Calculated properties

r2SCAN+rVV10 run on zinc-blende GaBi (space group F-43m) finished: unit cell volume (Z = 4) = 252.2 Å³
DFT-PBEsol run on FePTe (space group P2_1/c, No. 14) finished: unit cell volume (12 atoms) = 192.9 Å³, volume per atom = 16.07 Å³
r2SCAN+rVV10 run on BiTcO5 (space group P-1) finished: unit cell volume = 439.3 Å³, number of formula units Z = 4
DFT-PBE run on hcp Sc (space group P6_3/mmc, No. 194) finished: unit cell volume (2 atoms) = 49.40 Å³